Calculated properties

| compound | space group | case | method | computed electronic band gap [eV] |
|---|---|---|---|---|
| Ta5Sb4 | I4/m | (001) surface, 5.3 Å film | DFT (PBEsol) | 0.00 |
| triclinic MnTe₈S₆O₂₉(SO₃) | P1, triclinic | - | DFT (r2SCAN) | 1.32 |
| Sr₂AuBi | - | (110) slab, about 8 Å thick, with As for the outermost Bi | HSE12s+SOC | 0.25 |
| tetragonal Hg₃S₂Se | P-4m2, tetragonal | P-4m2 order with 44% unlike pairs | DFT (PBEsol) | 0.00 |